First-principles data

Formula	Symmetry	Functional	Remark	Result
monoclinic Ti3MnO8	P2/m	r2SCAN+U	-	cell volume V (Z = 2) 279.8 Å³
CaFe2O5	Pmmn	r2SCAN	-	cell volume V 195.7 Å³; number of atoms in the cell 16
Na2TaNbO6	R3	PBEsol	-	cell volume V (hexagonal axes) 356.5 Å³; number of atoms in the cell 30
TiAgInSn	Pmmm	r2SCAN	-	cell volume V 78.25 Å³; number of atoms in the cell 4; volume per atom 19.56 Å³
hexagonal LuBr3	P6_3/mmc	HSE06+D3	-	cell volume V 281.9 Å³; number of atoms in the cell 8; volume per atom 35.24 Å³
rhombohedral SnInAlMgO6	R3	MACE-MPA-0 (machine-learned potential)	-	cell volume V (hexagonal axes, Z = 3) 338.2 Å³
cubic Pt2CoFe	Fm-3m	EAM (force field)	not the ground state	cell volume V (Z = 4) 197.8 Å³
tetragonal Pt2TaMg	P4/mmm	PBEsol	-	cell volume V 62.68 Å³; number of formula units Z 1
rhombohedral Ru4ReNb2Ta3	R-3m	PBE	-	cell volume V (hexagonal axes, Z = 3) 484.2 Å³; volume per atom 16.14 Å³
monoclinic Li2KCs3P2	Pm	AM05	-	cell volume V (8 atoms) 267.9 Å³
Co3Ir	I4/mmm	r2SCAN	-	cell volume V (Z = 4) 192.2 Å³; volume per atom 12.01 Å³
tetragonal AuCsIBr2	I4/mmm	r2SCAN+rVV10	-	cell volume V (Z = 4) 719.8 Å³
rhombohedral AlGaO3	R3c	SevenNet-l3i5+D3(BJ) (machine-learned potential)	-	cell volume V (hexagonal axes, Z = 6) 276.2 Å³
monoclinic AlB3P3As	Pm	r2SCAN	-	cell volume V (8 atoms) 114.3 Å³
Zr6C	P-31m	MS2	-	cell volume V (7 atoms) 146.7 Å³
monoclinic GaInB4As6	Cm	PET-OMat-S (machine-learned potential)	-	cell volume V 418.9 Å³; number of formula units Z 2
rhombohedral Ge4P5N3	R3	r2SCAN	-	cell volume V (hexagonal axes) 505.2 Å³; number of atoms in the cell 36
orthorhombic Ga2MgSiAs4	Fmm2	PET-OMAD-S (machine-learned potential)	-	cell volume V 739.3 Å³; number of atoms in the cell 32
α-Ge3N4	-	PBEsol	-	cell volume V 348.3 Å³; number of atoms in the cell 28; volume per atom 12.44 Å³
cubic ZnAu2Nb	Fm-3m	r2SCAN	-	cell volume V (Z = 4) 269.7 Å³
monoclinic S4O11	P2_1	r2SCAN	-	cell volume V (Z = 2) 464.1 Å³; volume per atom 15.47 Å³
rhombohedral InPS2	R-3m	r2SCAN	-	cell volume V (hexagonal axes) 272.6 Å³; number of atoms in the cell 12
orthorhombic Pt3Ir	Cmmm	PET-OMat-S (machine-learned potential)	-	cell volume V (Z = 2) 122.5 Å³
rhombohedral NiSe	-	CHGNet 0.3.0 (machine-learned potential)	-	cell volume V (hexagonal axes, 18 atoms) 290.3 Å³